First-principles data

r2SCAN with HSE06 band edges run on olivine-type Mg2SiS4, Li(Mg) center, Wyckoff position 4c at (0.23, 0.25, 0.49), growth conditions giving the defect its lowest formation energy finished: E_f(q = +1, EF = E_VBM) = 0.69 eV, E_f(q = 0, EF = E_VBM) = 1.09 eV, E_f(q = -1, EF = E_VBM) = 1.78 eV
r2SCAN with HSE06 band edges run on KH (Fm-3m, no. 225), V(K) center, in equilibrium with the host's decomposition products (remark: further charges may be stable) finished: E_f(q = +2, EF = E_VBM) = 0.26 eV, E_f(q = +1, EF = E_VBM) = -0.20 eV, E_f(q = -1, EF = E_VBM) = 4.24 eV
r2SCAN with HSE06 band edges run on Nb2MoO8 (P1), Mo vacancy, in the growth that favours it most finished: E_f(q = -6, EF = E_VBM) = 20.78 eV
r2SCAN+rVV10 with HSE06 band edges run on AgInP2Se6 (P-31c, no. 163), V(Ag) center, in the growth limit that most favours this defect (remark: further charges may be stable) finished: E_f(q = 0, EF = E_VBM) = 0.15 eV, E_f(q = -1, EF = E_VBM) = 0.67 eV